Calculated properties

## CuGeC (P3)
r²SCAN results
magnetic moment: 0.00 μB/atom

## CoCuAl2 (P4/mmm), at the lattice parameters of TiCuAl2
r²SCAN results
magnetic moment: 0.30 μB/atom

## CsRb2TlNd4Te8 (C2/m)
r2SCAN+rVV10 results
remark: 4f moments left out
magnetic moment: 0.00 μB/atom

## Sr4La4Al6WSiO24 (P4mm)
r²SCAN results
magnetic moment: 0.00 μB/atom

## VFe2Pt9 (P4/mmm)
r²SCAN results
magnetic moment: 0.00 μB/atom

## MgNi2O4 (Pmmn)
r2SCAN+U results
magnetic moment: 0.00 μB/atom

## Er3CSe2 (P-3m1)
r²SCAN results
remark: 4f moments left out
magnetic moment: 0.00 μB/atom

## FePt5 (Cmmm)
r²SCAN results
magnetic moment: 0.88 μB/atom